According to r²SCAN, CoMn₃ (P4/mmm, no. 123) has a reflectance at a wavelength of 450 nm of 57 %, a reflectance at a wavelength of 550 nm of 54 %, a reflectance at a wavelength of 633 nm of 53 % and a reflectance at a wavelength of 650 nm of 52 %.
At the r²SCAN level, SnGaTi₄ (C2/m, no. 12) shows a reflectance at a wavelength of 450 nm of 51 %, a reflectance at a wavelength of 550 nm of 53 %, a reflectance at a wavelength of 633 nm of 53 % and a reflectance at a wavelength of 650 nm of 53 %.
At the r²SCAN level, Al₂CoSr (Cmcm, no. 63) shows a reflectance at a wavelength of 450 nm of 38 %, a reflectance at a wavelength of 550 nm of 44 %, a reflectance at a wavelength of 633 nm of 54 % and a reflectance at a wavelength of 650 nm of 56 %.
At the r²SCAN level, DyIr2B2 (Fddd) shows a reflectance at a wavelength of 450 nm of 42 %, a reflectance at a wavelength of 550 nm of 37 %, a reflectance at a wavelength of 633 nm of 34 % and a reflectance at a wavelength of 650 nm of 34 %.
According to r²SCAN, Au₂Mg₉Ca (I4₁/amd, no. 141) has a reflectance at a wavelength of 450 nm of 74 %, a reflectance at a wavelength of 550 nm of 75 %, a reflectance at a wavelength of 633 nm of 78 % and a reflectance at a wavelength of 650 nm of 79 %.
At the r²SCAN level, Pt₂PdTi₅ (P4̄m2, no. 115) shows a reflectance at a wavelength of 450 nm of 51 %, a reflectance at a wavelength of 550 nm of 52 %, a reflectance at a wavelength of 633 nm of 59 % and a reflectance at a wavelength of 650 nm of 59 %.
At the r²SCAN level, SnIrBaGe (P4/nmm, no. 129) shows a reflectance at a wavelength of 450 nm of 37 %, a reflectance at a wavelength of 550 nm of 49 %, a reflectance at a wavelength of 633 nm of 57 % and a reflectance at a wavelength of 650 nm of 58 %.
At the r²SCAN level, CoNi5 (P4/mmm) shows a reflectance at a wavelength of 450 nm of 69 %, a reflectance at a wavelength of 550 nm of 67 %, a reflectance at a wavelength of 633 nm of 68 % and a reflectance at a wavelength of 650 nm of 68 %.
According to r²SCAN, Al₂Au₄Mg₃ (C2/m, no. 12) has a reflectance at a wavelength of 450 nm of 74 %, a reflectance at a wavelength of 550 nm of 70 %, a reflectance at a wavelength of 633 nm of 69 % and a reflectance at a wavelength of 650 nm of 69 %.
At the r²SCAN level, Sc₁₀Ge₆C (P3̄1m, no. 162) shows a reflectance at a wavelength of 450 nm of 46 %, a reflectance at a wavelength of 550 nm of 47 %, a reflectance at a wavelength of 633 nm of 46 % and a reflectance at a wavelength of 650 nm of 46 %.
At the r²SCAN level, Ru₅Sc₂B₂Sb (P4/mbm, no. 127) shows a reflectance at a wavelength of 450 nm of 48 %, a reflectance at a wavelength of 550 nm of 43 %, a reflectance at a wavelength of 633 nm of 42 % and a reflectance at a wavelength of 650 nm of 42 %.
At the r²SCAN level, SnPtU (F4̄3m, no. 216) shows a reflectance at a wavelength of 450 nm of 37 %, a reflectance at a wavelength of 550 nm of 44 %, a reflectance at a wavelength of 633 nm of 48 % and a reflectance at a wavelength of 650 nm of 49 %.
According to r²SCAN+rVV10, As₁₀Te₃ (R3̄m, no. 166) has a reflectance at a wavelength of 450 nm of 71 %, a reflectance at a wavelength of 550 nm of 63 %, a reflectance at a wavelength of 633 nm of 64 % and a reflectance at a wavelength of 650 nm of 64 %.
According to r²SCAN, hollandite Ir₄KO₈ (I4/m, no. 87) has a reflectance at a wavelength of 450 nm of 15 %, a reflectance at a wavelength of 550 nm of 14 %, a reflectance at a wavelength of 633 nm of 25 % and a reflectance at a wavelength of 650 nm of 28 %.
According to r²SCAN, YHfPt (P4/nmm) has a reflectance at a wavelength of 450 nm of 40 %, a reflectance at a wavelength of 550 nm of 43 %, a reflectance at a wavelength of 633 nm of 54 % and a reflectance at a wavelength of 650 nm of 53 %.
According to r²SCAN, Zn₂CuSc (Fm3̄m, no. 225) has a reflectance at a wavelength of 450 nm of 37 %, a reflectance at a wavelength of 550 nm of 45 %, a reflectance at a wavelength of 633 nm of 58 % and a reflectance at a wavelength of 650 nm of 58 %.
According to r²SCAN, W₁₄NbZr (Cmmm, no. 65) has a reflectance at a wavelength of 450 nm of 53 %, a reflectance at a wavelength of 550 nm of 55 %, a reflectance at a wavelength of 633 nm of 59 % and a reflectance at a wavelength of 650 nm of 60 %.
According to r²SCAN, Cu₈Sc₃La (P3m1, no. 156) has a reflectance at a wavelength of 450 nm of 45 %, a reflectance at a wavelength of 550 nm of 56 %, a reflectance at a wavelength of 633 nm of 61 % and a reflectance at a wavelength of 650 nm of 62 %.
According to r²SCAN, Zr5Al (P4/mmm) has a reflectance at a wavelength of 450 nm of 51 %, a reflectance at a wavelength of 550 nm of 55 %, a reflectance at a wavelength of 633 nm of 58 % and a reflectance at a wavelength of 650 nm of 59 %.
According to r²SCAN, ScZr2 (C2/m) has a reflectance at a wavelength of 450 nm of 60 %, a reflectance at a wavelength of 550 nm of 60 %, a reflectance at a wavelength of 633 nm of 59 % and a reflectance at a wavelength of 650 nm of 58 %.
According to r²SCAN, CoFe₇ (Pmmm, no. 47) has a reflectance at a wavelength of 450 nm of 51 %, a reflectance at a wavelength of 550 nm of 52 %, a reflectance at a wavelength of 633 nm of 54 % and a reflectance at a wavelength of 650 nm of 55 %.
At the r²SCAN level, Ga₂AuMg (Cmcm, no. 63) shows a reflectance at a wavelength of 450 nm of 67 %, a reflectance at a wavelength of 550 nm of 62 %, a reflectance at a wavelength of 633 nm of 61 % and a reflectance at a wavelength of 650 nm of 62 %.
According to r²SCAN, ZnCo₂Mn (P4/mmm, no. 123) has a reflectance at a wavelength of 450 nm of 54 %, a reflectance at a wavelength of 550 nm of 54 %, a reflectance at a wavelength of 633 nm of 52 % and a reflectance at a wavelength of 650 nm of 52 %.
At the r²SCAN level, Hf3Ni2IrGa3 (P-62m) shows a reflectance at a wavelength of 450 nm of 54 %, a reflectance at a wavelength of 550 nm of 51 %, a reflectance at a wavelength of 633 nm of 48 % and a reflectance at a wavelength of 650 nm of 49 %.
At the r²SCAN level, Sc2PtSi (P21/m) shows a reflectance at a wavelength of 450 nm of 43 %, a reflectance at a wavelength of 550 nm of 52 %, a reflectance at a wavelength of 633 nm of 55 % and a reflectance at a wavelength of 650 nm of 56 %.
According to r²SCAN, Zn₇La₆ (R3̄m, no. 166) has a reflectance at a wavelength of 450 nm of 66 %, a reflectance at a wavelength of 550 nm of 70 %, a reflectance at a wavelength of 633 nm of 71 % and a reflectance at a wavelength of 650 nm of 71 %.
At the r²SCAN+rVV10 level, BiSn (Fmmm, no. 69) shows a reflectance at a wavelength of 450 nm of 74 %, a reflectance at a wavelength of 550 nm of 73 %, a reflectance at a wavelength of 633 nm of 80 % and a reflectance at a wavelength of 650 nm of 81 %.
At the r²SCAN+rVV10 level, SnSe3 (P21/m) shows a reflectance at a wavelength of 450 nm of 49 %, a reflectance at a wavelength of 550 nm of 48 %, a reflectance at a wavelength of 633 nm of 46 % and a reflectance at a wavelength of 650 nm of 46 %.
According to r²SCAN, CaLi₂ (Fd3̄m, no. 227) has a reflectance at a wavelength of 450 nm of 83 %, a reflectance at a wavelength of 550 nm of 88 %, a reflectance at a wavelength of 633 nm of 89 % and a reflectance at a wavelength of 650 nm of 89 %.
According to r²SCAN, Ga₆Ru₅ (Immm, no. 71) has a reflectance at a wavelength of 450 nm of 42 %, a reflectance at a wavelength of 550 nm of 53 %, a reflectance at a wavelength of 633 nm of 59 % and a reflectance at a wavelength of 650 nm of 58 %.
At the r²SCAN level, Cu3InS4 (I-42m) shows a reflectance at a wavelength of 450 nm of 13 %, a reflectance at a wavelength of 550 nm of 7 %, a reflectance at a wavelength of 633 nm of 4 % and a reflectance at a wavelength of 650 nm of 10 %.
According to r²SCAN, AlRuLa₃ (P1̄, no. 2) has a reflectance at a wavelength of 450 nm of 55 %, a reflectance at a wavelength of 550 nm of 56 %, a reflectance at a wavelength of 633 nm of 57 % and a reflectance at a wavelength of 650 nm of 58 %.